{"formula": "imiterite (Ag2HgS2)", "xc": "r2SCAN", "remark": "without LO-TO splitting", "highest optical phonon frequency at Γ [cm^-1]": 327}